Calculated properties

Compound, Symmetry, Case, Functional, Remark, Result, observed
Mg₂ZnCdTe₄, Pm, -, DFT (PBEsol), -, hole effective mass (harmonic mean over directions) 0.324 m_e; Hill shear modulus 13.89 GPa; modulus of elasticity (Hill average) 37.35 GPa; maximum phonon frequency at Γ (simulation cell) 260.0 cm-1; alloy formation enthalpy from the Pmn21 parent compounds MgCdTe₂ and MgZnTe₂ 3.172 meV per atom; isotropic Poisson ratio (VRH) 0.345, -
Ag₂SiS₃, Cmc2₁, -, DFT (PBEsol), -, hole effective mass (harmonic mean over directions) 0.747 m_e; Hill shear modulus 17.54 GPa; modulus of elasticity (Hill average) 48.25 GPa; isotropic Poisson ratio (VRH) 0.375; longitudinal sound velocity v_l (polycrystalline) 4.377 km s⁻¹, -
LiLuS₂, R3̄m, -3% biaxial strain in the (0001) plane, DFT (PBEsol), -, hole effective mass (harmonic mean over directions) 0.493 m_e; strain energy 16.32 meV per atom; average in-plane stress (tensile positive) -4.868 GPa, -
TiSn₃C₄, R3m, -, DFT (PBEsol), -, hole effective mass (harmonic mean over directions) 0.466 m_e; Hill shear modulus 71.10 GPa; modulus of elasticity (Hill average) 183.1 GPa; c11 272.0 GPa; c12 97.59 GPa, -
GaGe₂P, I4̄2d, -, r2SCAN meta-GGA, -, hole effective mass (harmonic mean over directions) 0.118 m_e, -
Cs₂KYBr₆, Fm3̄m, "+3.6% biaxial strain in the (001) plane, other dimensions held", r2SCAN meta-GGA, doubtful, hole effective mass (harmonic mean over directions) 2.039 m_e, -
SrPtH₄, Immm, +1.12% shear strain between [001] and [100], r2SCAN meta-GGA, -, hole effective mass (harmonic mean over directions) 0.490 m_e; strain energy 0.064 meV per atom; shearing stress (τ) 0.148 GPa, -
K₂PbSnGeS₄, Cm, -, r2SCAN meta-GGA, doubtful, hole effective mass (harmonic mean over directions) 0.384 m_e, -
Sc₄YN₅, I4/m, -, r2SCAN meta-GGA, -, hole effective mass (harmonic mean over directions) 0.357 m_e, -
SrHOF, P63mc, -, HSE06 hybrid DFT, doubtful, hole effective mass (harmonic mean over directions) 7.484 m_e, -
6H-SiC, P6₃mc, +5.4% shear strain between [11-20] and [1-100], DFT (PBEsol), -, hole effective mass (harmonic mean over directions) 0.636 m_e; strain energy 17.82 meV per atom; shearing stress (τ) 10.14 GPa, "unstrained SiC (6H, P63mc): hole mass 1 m_e"
CdZn₂S₃, I4̄m2, +1.5% biaxial strain in the (001) plane, DFT (PBEsol), -, hole effective mass (harmonic mean over directions) 0.342 m_e; strain energy 1.992 meV per atom; average in-plane stress (tensile positive) 1.079 GPa, -
3R-MoSe₂, -, +1% uniaxial strain along [0001], GFN1-xTB (tight binding), doubtful: it relaxed to a cell whose proportions differ from the given one's by over 8%, hole effective mass (harmonic mean over directions) 1.501 m_e; strain energy 0.382 meV per atom; uniaxial tensile stress (negative in compression) 0.573 GPa, "MoSe2 (phase not stated): hole mass 0.67 m_e (monolayer, spin-resolved, lighter of two spin-split valence bands)"
GeBr3, R-3, -, DFT-LDA, -, hole effective mass (harmonic mean over directions) 1.319 m_e, -
SrMg2Bi2O8, R-3, -, AM05, -, hole effective mass (harmonic mean over directions) 2.642 m_e, -
Bi₂InSbSe₆, Pm, -, DFT (PBEsol), doubtful: the gap is so narrow that the bands may be inverted, hole effective mass (harmonic mean over directions) 0.636 m_e, -
P₂S₂Se, R3̄m, -, r²SCAN+D3(BJ), -, hole effective mass (harmonic mean over directions) 0.409 m_e; Hill shear modulus 24.87 GPa; modulus of elasticity (Hill average) 63.17 GPa; c11 127.1 GPa; c12 61.27 GPa, -
CaZnAsF, P4/nmm, -, r²SCAN+rVV10, doubtful, hole effective mass (harmonic mean over directions) 0.385 m_e, -
chalcopyrite LiGaSe₂, -, -, rSCAN, -, hole effective mass (harmonic mean over directions) 0.485 m_e, -
C₂H₆Hg, P2₁/c, at 1 GPa, MS0, doubtful, hole effective mass (harmonic mean over directions) 2.846 m_e, -
Ba₂ZnHgO₄, P2/m, -, DFT-LDA, doubtful, hole effective mass (harmonic mean over directions) 1.233 m_e, -
ZnCd₂HgSe₄, Pmm2, -, GLLB-SC, -, hole effective mass (harmonic mean over directions) 0.180 m_e, -
CdZn₄S₂Se₃, Imm2, -, DFT (PBEsol), -, hole effective mass (harmonic mean over directions) 0.274 m_e, -
Sn₃GeSe₈, P2/m, -, r²SCAN+rVV10, doubtful, hole effective mass (harmonic mean over directions) 0.429 m_e, -
C₇H₇ClO₄, P1̄, -, rVV10, doubtful, hole effective mass (harmonic mean over directions) 5.281 m_e, -
NaRbK2OI2, I4mm, -, N12, doubtful, hole effective mass (harmonic mean over directions) 1.770 m_e, -
In₂Ga₃P₄Sb, Cm, +2.4% uniaxial strain along [010], DFT (PBEsol), -, hole effective mass (harmonic mean over directions) 0.137 m_e; strain energy 3.980 meV per atom; uniaxial tensile stress (negative in compression) 2.280 GPa, -
Zn₂Sn₂Se₃Te, Cm, -, r2SCAN meta-GGA, -, hole effective mass (harmonic mean over directions) 0.442 m_e; Hill shear modulus 9.53 GPa; modulus of elasticity (Hill average) 24.03 GPa; maximum phonon frequency at Γ (simulation cell) 246.2 cm-1; isotropic Poisson ratio (VRH) 0.260; longitudinal sound velocity v_l (polycrystalline) 2.400 km s⁻¹, -
MgZnHfO₄, Imma, -, r2SCAN meta-GGA, doubtful: two programs disagree under PBEsol, hole effective mass (harmonic mean over directions) 1.358 m_e, -
SiGeS₄, I4̄, -2% biaxial strain in the (100) plane, SCAN, -, hole effective mass (harmonic mean over directions) 1.142 m_e, -
AlInSi₂O₇, C2, -, r²SCAN+D4, doubtful, hole effective mass (harmonic mean over directions) 2.280 m_e, -
Y₃LuO₆, P3m1, -, r2SCAN meta-GGA, -, hole effective mass (harmonic mean over directions) 1.009 m_e, -